IrGe (Pnma) was studied in PBEsol + spin-orbit coupling, where its phonon energy ħω below which 50% of the resistivity ρ(77 K) arises equals 6.6 meV. A (1 1 0) slab of Hf2RuRh (P4/mmm) (d_slab = 9.1 Å) was studied in HSE, where its calculated bandgap energy equals 0.00 eV. Within r²SCAN, Cu3TaTeSe2S (Cm) is found to have a maximum longitudinal piezoelectric coefficient e_33* of 0.18 C m⁻², a highest longitudinal piezoelectric charge constant d of 3.8 pC/N, a maximum shear piezoelectric coefficient d of 6.0 pC/N, a hydrostatic d coefficient magnitude of 1.8 pC/N, a longitudinal piezoelectric g constant maximised over direction of 60.6 mV m/N and a maximum piezoelectric coupling k² for the thickness mode of 0.8 %. Within r²SCAN, InGa5 (Immm) is found to have a calculated bandgap energy of 0.00 eV. La2MnCuAs2O2 (P-4m2) was studied in r²SCAN, where its ħω_p (intraband, unscreened) equals 2.15 eV, its minimum unscreened ħω_p over polarizations equals 0.71 eV, its lowest plasmon energy equals 1.09 eV, its transparency window width above the plasmon energy equals 0.61 eV, its solar absorptance of an opaque sample equals 70 % and its T_lum (film thickness 10 nm) equals 53 %. Hf2Ti3Rh (R-3m) was studied in optPBE-vdW, where its electronic density of states near the Fermi level (within about 0.4 eV) equals 1.220 states/eV per atom. Within LDA, Na2SCl4IBr (I4) (remark: doubtful: it includes the strain energy of another functional's geometry) is found to have a ΔE_f of -1.03 eV atom⁻¹. Within r²SCAN, TiNi4Pt3 (I4/mmm) is found to have a saturation magnetisation μ_0M_s of 0.088 T and a spin polarisation P(E_F) of -37 %. Within r2SCAN+rVV10, C2H6ClNO4S2 (P21/c) is found to have an electron density-of-states effective mass of 3.5 m_e, an electron effective density of states (Nc) at 300 K of 1.6e+20 cm⁻³, a ΔE to next CB of 0.00 eV, a hole effective mass of 30 m_e, an effective hole mass for density of states calculations of 19 m_e and an effective density of states in the valence band at 300 K of 2e+21 cm⁻³. platinum(001) on hafnium oxide (101) (tetragonal zirconia structure) was studied in r2SCAN+rVV10 (remark: this method failed a lab check: a work of adhesion's change between two substrates), where its work of separation equals 1.40 J m-2, its effective work of adhesion min(W_sep, 2γ_metal) equals 1.40 J m-2 and its wetting angle θ equals 116 degrees. Within r²SCAN, TiTa2Rh (P4mm) is found to have a lightness (L*) of 80, a CIELAB a* of 3, a yellowness (b*) of 9 and a chroma (C*_ab) of 10. Within r²SCAN, SrCuRuO5 (C2/c) is found to have a ΔE_f of -1.48 eV atom⁻¹. Within r²SCAN, Ba3ZnIn3 (C2/m) is found to have a mean net atomic charge of Ba from Bader analysis of 1.14 e, a mean net atomic charge of Zn from Bader analysis of -0.55 e and a mean net atomic charge of In from Bader analysis of -0.96 e. NaMg4V3O12 (I-42d) was studied in r²SCAN, where its Raman shift Δν̃ of the most intense peak equals 890 cm-1, its % of total integrated Raman intensity in the dominant peak equals 29, its Raman scattering efficiency of the most intense mode equals 170 ×10⁻⁹ per cm per sr, its combined scattering efficiency of all Raman-active modes equals 610 ×10⁻⁹ per cm per sr and its mean ε_∞ equals 3.46. CuAg3Al3 (R3) was studied in GGA-PBEsol, where its bulk modulus equals 111 GPa. Within r²SCAN, a (0 0 1) slab of TiGaAl (I41/amd) (d_slab = 6.0 Å) is found to have an electronic density of states near the Fermi level (within about 0.2 eV) of 0.459 states/eV per atom. Zn6Te5S (Cm) (+2% biaxial strain in the (001) plane, other dimensions held) was studied in rVV10, where its strain energy E_s equals 6.609 meV/atom and its average in-plane stress (tensile positive) equals 1.827 GPa. copper(001) on lithium niobate (11−20) (lithium niobate type) was studied in r2SCAN+rVV10 with HSE06 band edges, where its n-type Schottky barrier equals 0.63 eV. CsHf6Zr3N12 (P31m) was studied in r²SCAN, where its net spin moment equals 0.00 Bohr magnetons per atom. Within r2SCAN+rVV10, BaMg5Bi4 (P-3m1) is found to have a rigidity modulus of 18.4 GPa, a Young's modulus E of 47.8 GPa, a Poisson ratio of 0.30, a mass per unit volume of 5.93 g/cc, a K of 39.3 GPa and a universal anisotropic index of 0.30. K2Sn2Ge2O7 (P-3m1) was studied in r²SCAN, where its convex hull distance ΔE_hull equals 0.0 meV/atom, its cohesive energy (E_coh) equals 4.58 eV atom⁻¹, its mass per unit volume equals 4.30 g/cc and its formation energy per atom including spin-orbit coupling equals -1.821 eV atom⁻¹. RuSb (Pnma) was studied in GGA-PBEsol, where its rigidity modulus equals 56 GPa and its Young's modulus E equals 152 GPa. Hf2NbC3 (P-3m1) (uniaxial strain ∥ [0001]: +0.8%) was studied in r2SCAN+SOC, where its average volume per atom equals 12.1 A^3/atom. Within r²SCAN, Sr3Ni2Ga3 (C2/m) is found to have a Sr 4d partial density of states at the Fermi level per eV per Sr atom of 0.29, a Ni 3d partial density of states at the Fermi level per eV per Ni atom of 0.38, a Ga 4s partial density of states at the Fermi level per eV per Ga atom of 0.038 and a Ga 4p partial density of states at the Fermi level per eV per Ga atom of 0.57.